r2SCAN meta-GGA predicts that tetragonal Pd₂ZrSi₂ (I4/mmm) has a unit cell volume (Z = 2) of 158.0 Å³.

r2SCAN+D3(BJ)-ATM gives tetragonal In₂AgLiS₄ (I4̄) a unit cell volume of 374.2 Å³ and a number of atoms in the cell of 16.

r2SCAN meta-GGA predicts that orthorhombic La₂GeS₅ (Pbam) has a unit cell volume (16 atoms) of 349.7 Å³.

OFR2 gives tetragonal Mg₂ScSb (P4/mmm) a unit cell volume (Z = 1) of 84.76 Å³ and a volume per atom of 21.19 Å³.

r2SCAN+rVV10 gives trigonal Mo₂AlKO₈ (P3̄m1) a unit cell volume (12 atoms) of 182.8 Å³.

r2SCAN+rVV10 predicts that orthorhombic SnFeAs (Pmmn) has a unit cell volume (Z = 2) of 121.0 Å³.

MACE-MPA-0 (machine-learned potential) gives monoclinic Sr₂BaTe₂S (C2/c) a unit cell volume of 883.3 Å³ and a number of atoms in the cell of 24.

DFT (PBEsol) predicts that monoclinic GaIn₄YN₆ (C2/m) has a unit cell volume of 297.7 Å³ and a number of formula units Z of 2.